crystal & symmetry & method & result \\
\hline
Cu2Ba3O5 & Immm, no. 71 & DFT-r2SCAN & me*[010] 2.6 m0; electron effective mass along [001] 44 m0 \\
KNd(NH2)4 & C2/c & DFT-r2SCAN & me*[010] 0.46 m0; electron effective mass me* at 4° from a 0.50 m0; electron m* at 4° relative to the a–b plane normal 0.52 m0 \\
RbTl2UCl6 & R3 & r2SCAN+U & conduction-band effective mass parallel to the ab plane 1.7 m0; electron effective mass along [001] 1.1 m0 \\
ThPbRb2Se4 & P2/m, no. 10 & r2SCAN+rVV10 & me*[010] 0.54 m0; conduction-band effective mass along the [101] axis 0.75 m0; effective mass of electrons at an angle of 6° to [10−1] 7.4 m0 \\
YSbI6 & C2, no. 5 & r2SCAN+rVV10 & effective mass of electrons at an angle of 5° to [101] 0.61 m0; me*[010] 2.1 m0; effective mass of electrons at an angle of 5° to [10−1] 3.3 m0 \\
TaBa2O3N & Cmcm, no. 63 & DFT-r2SCAN & electron effective mass along [001] 0.18 m0; me*[010] 0.29 m0 \\
Pu2NpTl2S6 & C2/m, no. 12 & r2SCAN+rVV10 & electron effective mass me* at 2° from a 4.0 m0; me*[010] 4.8 m0; electron m* at 2° relative to the a–b plane normal 49 m0 \\
NbCrScO6 & P-31c, no. 163 & r2SCAN+U & conduction-band effective mass parallel to the ab plane 1.3 m0; electron effective mass along [001] 1.9 m0 \\
V2ZrBaO8 & C2/m, no. 12 & DFT-r2SCAN & me*[010] 0.77 m0; me* (⊥ bc) 1.1 m0; electron effective mass along [001] 3.7 m0 \\
VSn2F6 & C2/m, no. 12 & r2SCAN+U+rVV10 & mn* at 4° to the bc-plane normal 0.59 m0; me*[010] 0.78 m0; conduction-band effective mass at 4° from the c axis 1.8 m0 \\
RuULiO6 & P-31c, no. 163 & DFT-r2SCAN & conduction-band effective mass parallel to the ab plane 4.1 m0; electron effective mass along [001] 26 m0 \\
CoBa2KO4 & I4/mmm, no. 139 & r2SCAN+U & conduction-band effective mass parallel to the ab plane 21 m0 \\
CuSrK2Cl5 & Cmc21, no. 36 & r2SCAN+rVV10 & electron m* (∥ a) 0.34 m0; electron effective mass along [001] 0.49 m0; me*[010] 0.59 m0 \\
C8H8F6N2O4S2 & Cc, no. 9 & r2SCAN+rVV10 & electron effective mass along [001] 1.9 m0 \\
C30H36B2O4 & P-1 & r2SCAN+rVV10 & electron effective mass me* at 20° from a 5.9 m0; conduction-band effective mass along the [1−10] axis 16 m0 \\
C7H11NNiO8 & P-1, no. 2 & r2SCAN+U+rVV10 & electron effective mass me* at 9° from a 1.6 m0; electron effective mass m* along a direction tilted 10° from the reciprocal axis b* 7.3 m0; conduction-band effective mass at 6° from the c axis 46 m0 \\
BaGeWO6 & P-31c, no. 163 & DFT-r2SCAN & conduction-band effective mass parallel to the ab plane 0.64 m0; electron effective mass along [001] 33 m0 \\
SnCuLaS3 & Pnma, no. 62 & DFT-r2SCAN & me*[010] 0.23 m0; electron m* (∥ a) 0.93 m0; electron effective mass along [001] 1.2 m0 \\
Tl3PaF7 & Cm & DFT-r2SCAN & me*[010] 0.67 m0; electron effective mass me* at 8° from a 1.1 m0; electron m* at 8° relative to the a–b plane normal 3.7 m0 \\
PtY2CaO6 & P21/c, no. 14 & DFT-r2SCAN & me*[010] 1.5 m0; electron m* (∥ a) 3.1 m0; me* (⊥ ab) 16 m0 \\
PaAgTl2S4 & P2/m, no. 10 & r2SCAN+rVV10 & electron m* at 10° relative to the a–b plane normal 1.2 m0; electron effective mass me* at 10° from a 2.5 m0; me*[010] 3.7 m0 \\
Li12K2Te7 & P-3, no. 147 & DFT-r2SCAN & conduction-band effective mass parallel to the ab plane 1.3 m0; electron effective mass along [001] 0.63 m0 \\
MnCa2Te3 & Cmcm, no. 63 & r2SCAN+rVV10 & electron m* (∥ a) 0.38 m0; me*[010] 0.79 m0; electron effective mass along [001] 0.83 m0 \\
RuBa2OF6 & Cc, no. 9 & DFT-r2SCAN & electron effective mass along [001] 0.056 m0 \\
Ti2LaSr3O8 & P1, no. 1 & r2SCAN+U & electron m* at 7° relative to the a–b plane normal 1.3 m0; electron effective mass me* at 5° from a 2.1 m0; electron effective mass m* along a direction tilted 5° from the reciprocal axis b* 4.4 m0 \\
BeBr2·H2O & Cmc21, no. 36 & r2SCAN+rVV10 & electron effective mass along [001] 0.31 m0; me*[010] 0.39 m0; electron m* (∥ a) 0.57 m0 \\
CdRb4Cl6 & R-3c, no. 167 & r2SCAN+rVV10 & conduction-band effective mass parallel to the ab plane 0.52 m0; electron effective mass along [001] 0.50 m0 \\
Cu2Ca3SrO6 & Cm, no. 8 & DFT-r2SCAN & me*[010] 0.88 m0; electron effective mass me* at 4° from a 3.8 m0 \\
HgLa2O2S2 & P42/nmc, no. 137 & DFT-r2SCAN & conduction-band effective mass parallel to the ab plane 0.39 m0; electron effective mass along [001] 0.53 m0 \\
ZrRb2Br4F2 & C2/m, no. 12 & r2SCAN+rVV10 & electron m* at 4° relative to the a–b plane normal 1.5 m0; me*[010] 1.5 m0 \\
ReCa2NaO6 & P21/c, no. 14 & DFT-r2SCAN & me*[010] 1.6 m0; electron effective mass me* at 10° from a 1.6 m0; electron m* at 10° relative to the a–b plane normal 2.8 m0 \\
Ta2SrNa2O7 & I4/mmm, no. 139 & DFT-r2SCAN & conduction-band effective mass parallel to the ab plane 0.31 m0 \\